{"compound": "F-43m ZnS(110) on Pm-3m K3OI(110), fit 2", "method": "r²SCAN+rVV10", "work of separation [J/m²]": 0.856, "shortest distance across [Å]": 1.87, "interface dipole [eV]": 4.78}
{"compound": "Y3NCl6", "space_group": "P-1, triclinic", "method": "DFT-r2SCAN", "mean Bader charge (Y) [e]": 2.13, "mean Bader charge (N) [e]": -1.80, "mean Bader charge (Cl) [e]": -0.77}
{"compound": "Lu2PdAg", "space_group": "P4/mmm, tetragonal", "system": "+1% uniaxial strain along [110]", "method": "MACE-MPA-0 (machine-learned potential)", "lowest optical phonon at the zone centre (negative if imaginary) [cm⁻¹]": 53.85}
{"compound": "scheelite SrWO4", "space_group": "I41/a", "method": "RPBE", "remark": "the highest polar mode's", "TO phonon at Γ [cm⁻¹]": 771}
{"compound": "Ta7Pt6", "space_group": "R-3m, rhombohedral", "method": "AM05", "volume [Å³ per atom]": 16.4}
{"compound": "BaTi10O20", "space_group": "P-1, triclinic", "method": "r²SCAN+U", "computed band gap [eV]": 0.58}
{"compound": "melt-quenched amorphous SbPS (atomic ratio Sb:P:S = 8:13:79)", "method": "r²SCAN+rVV10", "remark": "a learned potential made the glass", "harmonic heat capacity (100 K) [J/(g K)]": 0.321, "harmonic heat capacity (150 K) [J/(g K)]": 0.416, "harmonic heat capacity (200 K) [J/(g K)]": 0.479, "harmonic heat capacity (250 K) [J/(g K)]": 0.522, "harmonic heat capacity (300 K) [J/(g K)]": 0.550, "harmonic heat capacity (400 K) [J/(g K)]": 0.584}
{"compound": "ZnAl2GeN4", "space_group": "I-42m", "method": "r²SCAN+rVV10", "mean linear thermal expansion at 300 K in the full quasi-harmonic approximation by r2SCAN [10⁻⁶/K]": 3.5, "share of the positive part of the expansion at 300 K that modes with a negative Grüneisen parameter cancel, by r2SCAN [%]": 1, "highest thermal expansion in any direction at 300 K by r2SCAN [10⁻⁶/K]": 3.7, "lowest thermal expansion in any direction at 300 K by r2SCAN [10⁻⁶/K]": 3.1, "thermal expansion along the least expanding axis at 300 K by r2SCAN with dispersion forces [10⁻⁶/K]": 3.1}
{"compound": "perovskite manganese titanate", "method": "r²SCAN+U", "largest atomic moment [μB]": 4.18, "magnetisation [T]": 0.00, "lead of parallel spins over the best other order [meV per magnetic atom]": -19, "experiment": "MnTiO3 (R-3): ordered moment = 4.6 μB (for Mn, neutron diffraction)"}
{"compound": "C16H9F4IN4O", "space_group": "P-1, triclinic", "method": "r²SCAN+rVV10", "nearest neighbours (H–O) [Å]": 1.03, "nearest neighbours (C–H) [Å]": 1.08, "nearest neighbours (N–N) [Å]": 1.25, "nearest neighbours (C–N) [Å]": 1.33, "nearest neighbours (C–O) [Å]": 1.33, "nearest neighbours (C–F) [Å]": 1.34}
{"compound": "Heusler Fe2VSi", "system": "(100) surface, half a layer of VSi termination above 2 Fe", "method": "DFT-r2SCAN", "surface energy [J/m²]": 2.97}
{"compound": "Y2Rh3Ir2B4", "space_group": "Fmmm, orthorhombic", "method": "DFT-r2SCAN", "reflectance (450 nm) [%]": 48, "reflectance (550 nm) [%]": 51, "reflectance (633 nm) [%]": 53, "reflectance (650 nm) [%]": 53}